Simulation summary

| Formula | Space group | Functional | Result | observed |
|---|---|---|---|---|
| C3Mg2Ti5 | #166 | PBEsol | shear modulus 43 GPa; Young's modulus 115 GPa | - |
| Ti5Te4 | I4/m | r2SCAN | shear modulus 28 GPa; Young's modulus 69 GPa | - |
| As4HgIn4Se | #160 | r2SCAN+rVV10 | shear modulus 25.0 GPa; Young's modulus 65.7 GPa; Poisson ratio 0.31; density 6.09 g/cm³; hydrostatic bulk modulus 58.4 GPa; universal anisotropy index 0.79 | - |
| BaGa2Ge2Sr | #194 | r2SCAN | shear modulus 36.8 GPa; Young's modulus 87.9 GPa; Poisson ratio 0.19; density 5.36 g/cm³; hydrostatic bulk modulus 47.2 GPa; universal anisotropy index 0.30 | - |
| Hf2ZrN | Cmmm | r2SCAN | shear modulus 81 GPa; Young's modulus 204 GPa | - |
| BMn3O5 | #10 | r2SCAN+U | shear modulus 51.4 GPa; Young's modulus 140 GPa; Poisson ratio 0.36; density 4.57 g/cm³; hydrostatic bulk modulus 162 GPa; universal anisotropy index 1.9 | - |
| As2Cu7O12 | #2 | r2SCAN | shear modulus 44 GPa; Young's modulus 118 GPa | - |
| HfN4Ti4 | #87 | r2SCAN | shear modulus 139 GPa; Young's modulus 351 GPa; Poisson ratio 0.26; density 7.18 g/cm³; hydrostatic bulk modulus 247 GPa; universal anisotropy index 0.12 | - |
| nickel | #225 | r2SCAN | shear modulus 108 GPa; Young's modulus 279 GPa | shear modulus = 76 GPa (fcc), Young's modulus = 207 GPa (bulk) |
| Er3Si5 | P-62m | r2SCAN+rVV10 | shear modulus 74 GPa; Young's modulus 175 GPa | - |
| F3SV | #14 | r2SCAN+U | shear modulus 17.3 GPa; Young's modulus 45.8 GPa; Poisson ratio 0.33; density 3.15 g/cm³; hydrostatic bulk modulus 43.6 GPa; universal anisotropy index 1.6 | - |
| Ag4AlZn7 | #8 | r2SCAN | shear modulus 30.2 GPa; Young's modulus 81.9 GPa; Poisson ratio 0.36; density 8.13 g/cm³; hydrostatic bulk modulus 95.2 GPa; universal anisotropy index 1.4 | - |
| CN4Sc5 | #87 | r2SCAN | shear modulus 139 GPa; Young's modulus 338 GPa; Poisson ratio 0.22; density 4.17 g/cm³; hydrostatic bulk modulus 201 GPa; universal anisotropy index 0.01 | - |
| palladium sesquioxide | #65 | r2SCAN | shear modulus 48.1 GPa; Young's modulus 133 GPa; Poisson ratio 0.39; density 7.62 g/cm³; hydrostatic bulk modulus 194 GPa; universal anisotropy index 2.3 | - |
| ordered Bi2Te1.5Se1.5 | #160 | r2SCAN+rVV10 | shear modulus 19.2 GPa; Young's modulus 47.9 GPa; Poisson ratio 0.25; density 7.56 g/cm³; hydrostatic bulk modulus 28.7 GPa; universal anisotropy index 1.6 | - |
| RhSb2 | P21/c | r2SCAN | shear modulus 68.4 GPa; Young's modulus 171 GPa; Poisson ratio 0.25; density 8.65 g/cm³; hydrostatic bulk modulus 113 GPa; universal anisotropy index 0.75 | density = 8.867 g/cm³ (arsenopyrite, 298 K) |